DFT results

At the r2SCAN with spin–orbit coupling level, electron carriers in sulvanite-type copper tantalum sulfide [P4̄3m] shows a Seebeck coefficient at 300 K (doping 1e+18 per cm³) of -641 μV/K, a Seebeck coefficient at 300 K (doping 1e+19 per cm³) of -443 μV/K, a Seebeck coefficient at 300 K (doping 1e+20 per cm³) of -248 μV/K and a Seebeck coefficient at 300 K (doping 1e+21 per cm³) of -86 μV/K.